{"formula": "Al3GaInAs5", "sg": "Imm2", "xc": "PET-MAD-S 1.6 (machine-learned potential)", "ΔH_f [eV/atom]": -0.52}
{"formula": "Cu3SbSe4", "sg": "I-42m", "xc": "vdW-DF2", "ΔH_f [eV/atom]": -0.22, "experimental value": "formation enthalpy = -178.6 kJ/mol (298 K, EMF)"}
{"formula": "AlInAg2K4As4", "sg": "C2/m", "xc": "r2SCAN+rVV10", "ΔH_f [eV/atom]": -0.52}
{"formula": "MgPbSe2", "sg": "P4/mmm", "xc": "HSE", "remark": "doubtful: it includes the strain energy of another functional's geometry", "ΔH_f [eV/atom]": -0.87}
{"formula": "Ti2PtCuAl4", "sg": "Amm2", "xc": "GGA-PBEsol", "ΔH_f [eV/atom]": -0.51}
{"formula": "Fe2YBaO5", "sg": "P4/mmm", "xc": "HSE", "remark": "not the ground state", "ΔH_f [eV/atom]": -2.47}
{"formula": "In2B2N3As", "sg": "P3m1", "xc": "vdW-DF-cx", "ΔH_f [eV/atom]": -0.08}
{"formula": "In3P2As", "sg": "P63mc", "xc": "GGA-PBEsol", "ΔH_f [eV/atom]": -0.19}
{"formula": "Sillén-type BiBaO2Br", "xc": "r²SCAN", "ΔH_f [eV/atom]": -2.15}
{"formula": "IrCo4Ta", "sg": "F-43m", "xc": "r²SCAN", "ΔH_f [eV/atom]": -0.20}
{"formula": "ThCd3", "sg": "P63/mmc", "xc": "r²SCAN", "ΔH_f [eV/atom]": -0.19}
{"formula": "PrNi5", "sg": "P6/mmm", "xc": "GGA-PBE", "ΔH_f [eV/atom]": -0.26, "experimental value": "formation enthalpy = -160.6 kJ/mol (CaCu5 type)"}
{"formula": "Ni2MgLa4", "sg": "Cc", "xc": "r²SCAN", "ΔH_f [eV/atom]": -0.15}
{"formula": "CdLa2Si2", "sg": "P4/mbm", "xc": "r2SCAN+rVV10", "ΔH_f [eV/atom]": -0.71}
{"formula": "Sn2CaSrBr8", "sg": "P2/m", "xc": "r2SCAN+rVV10", "ΔH_f [eV/atom]": -1.55}
{"formula": "Al2Ga2B2Sb5P", "sg": "C2", "xc": "DFT-LDA", "ΔH_f [eV/atom]": 0.12}